| compound | space group | functional | result |
|---|---|---|---|
| AuTeO$_4$ | C2/m | r²SCAN | hole eff. mass (b direction) 1.3 m0; out-of-plane hole effective mass (⊥ ab) 2.0 m0; hole effective mass along a 5.5 m0 |
| thallium zinc phosphate | P2$_1$ | r²SCAN | hole eff. mass (b direction) 2.6 m0; hole mass 6° off the c-axis 10 m0; effective mass of holes at 6° to the bc-plane normal 20 m0 |
| C$_{11}$H$_{11}$N$_3$O$_7$ | P-1 | r2SCAN+rVV10 | effective mass of holes at 15° to the b-axis 43 m0 |
| V$_3$SrO$_9$ | C222$_1$ | r²SCAN | hole eff. mass (b direction) 2.2 m0; hole effective mass along the c axis 6.2 m0; hole effective mass along a 18 m0 |
| C$_{16}$H$_{16}$N$_2$O$_2$Pd | P2$_1$/c | r2SCAN+rVV10 | hole eff. mass (b direction) 1.4 m0; hole mass 4° off the c-axis 32 m0 |
| Ba5PtAs2O | Cmc21 | r2SCAN+rVV10 | hole effective mass along the c axis 0.66 m0; hole eff. mass (b direction) 0.90 m0; hole effective mass along a 0.97 m0 |
| CuRaTe$_2$O$_7$ | Ama2 | r²SCAN | hole effective mass along the c axis 2.5 m0; hole effective mass along a 25 m0 |
| RbHgClF2 | P4/mmm | r²SCAN | hole effective mass in the ab plane 1.4 m0; hole effective mass along the c axis 0.34 m0 |
| RbGe$_3$As$_3$ | Pnma | r2SCAN+rVV10 | hole effective mass along the c axis 0.60 m0; hole eff. mass (b direction) 0.68 m0; hole effective mass along a 2.0 m0 |
| ZrLa$_3$K$_3$S$_8$ | R-3m | r2SCAN+rVV10 | hole effective mass in the ab plane 1.6 m0; hole effective mass along the c axis 5.0 m0 |
| PbAlCl5 | C2/c | r2SCAN+rVV10 | hole effective mass along the c axis 0.25 m0; hole effective mass perpendicular to the bc plane 2.5 m0; hole eff. mass (b direction) 17 m0 |
| PaNi$_3$O$_6$ | R3 | r2SCAN+U | hole effective mass in the ab plane 3.1 m0; hole effective mass along the c axis 3.2 m0 |
| K(H2S)(SH) | Cmc21 | r2SCAN+rVV10 | hole effective mass along the c axis 1.7 m0; hole effective mass along a 3.2 m0 |
| Ca₂ScTaO₆ | P2₁/m | r²SCAN | hole eff. mass (b direction) 0.56 m0; hole effective mass at 19° from [10−1] 3.3 m0; hole effective mass at 21° from [101] 11 m0 |
| AgTaWO6 | R3 | r²SCAN | hole effective mass in the ab plane 1.7 m0 |
| C$_6$H$_{13}$Cl$_2$NO$_5$ | P2$_1$ | r2SCAN+rVV10 | hole eff. mass (b direction) 45 m0 |
| lead(II) oxide | P6$_3$mc | r2SCAN+rVV10 | hole effective mass in the ab plane 2.4 m0; hole effective mass along the c axis 0.66 m0 |
| CeKCl$_5$ | C2/c | r2SCAN+rVV10 | hole eff. mass (b direction) 4.0 m0; effective mass of holes at 4° to the a-axis 5.4 m0; hole effective mass at 4° from the normal to the ab plane 22 m0 |
| C22H14O | P-1 | r2SCAN+rVV10 | hole effective mass at 4° from [101] 3.5 m0; m$_h$* (10° from b*) 29 m0 |
| bismuth sulfide | C2/m | r2SCAN+rVV10 | hole effective mass at 14° from the normal to the ab plane 0.41 m0; hole eff. mass (b direction) 1.2 m0; effective mass of holes at 14° to the a-axis 4.2 m0 |
| C$_{14}$H$_{12}$F$_2$N$_6$O$_2$S | P-1 | r2SCAN+rVV10 | effective mass of holes at 4° to the a-axis 5.4 m0; effective mass of holes at 7° to the b-axis 41 m0 |
| PaMnCu$_2$O$_6$ | P1 | r2SCAN+U | hole effective mass at 18° from [1−11] 1.7 m0; effective mass of holes at 16° to the b-axis 3.5 m0; hole effective mass at 5° from [10−1] 26 m0 |
| BiGaRbH | P3m1 | r2SCAN+rVV10 | hole effective mass in the ab plane 0.24 m0; hole effective mass along the c axis 6.8 m0 |
| Pb$_4$Sb$_6$S$_{13}$ | C2/m | r2SCAN+rVV10 | hole eff. mass (b direction) 0.39 m0; hole effective mass at 2° from the normal to the ab plane 11 m0; effective mass of holes at 2° to the a-axis 29 m0 |
| Mg3BiSb | P-1 | r2SCAN+rVV10 | hole effective mass along a 0.19 m0; hole effective mass at 16° from [01−1] 1.6 m0; hole effective mass at 15° from [011] 3.8 m0 |
| Tl$_4$LiI$_5$ | R-3m | r2SCAN+rVV10 | hole effective mass in the ab plane 0.39 m0; hole effective mass along the c axis 0.38 m0 |
| TiLiKTe$_3$ | P2$_1$/m | r2SCAN+rVV10 | hole eff. mass (b direction) 0.088 m0; effective mass of holes at 3° to the a-axis 8.0 m0; hole effective mass at 3° from the normal to the ab plane 9.1 m0 |
| ScVCl6 | C2/c | r2SCAN+U+rVV10 | hole eff. mass (b direction) 6.2 m0; effective mass of holes at 6° to the a-axis 33 m0 |
| BaAg2SnSe2S2 | C2 | r2SCAN+rVV10 | hole mass 9° off the c-axis 0.32 m0; hole eff. mass (b direction) 0.38 m0; effective mass of holes at 9° to the bc-plane normal 0.78 m0 |
| Ca$_5$SrO$_6$ | C2/m | r²SCAN | hole mass 35° off the c-axis 1.3 m0; effective mass of holes at 35° to the bc-plane normal 1.5 m0; hole eff. mass (b direction) 1.5 m0 |
| CeLiCsO$_3$ | Cmcm | r²SCAN | hole effective mass along the c axis 0.74 m0; hole effective mass along a 5.2 m0 |
| Ac3Al2RhO9 | P-3m1 | r²SCAN | hole effective mass in the ab plane 3.1 m0; hole effective mass along the c axis 3.3 m0 |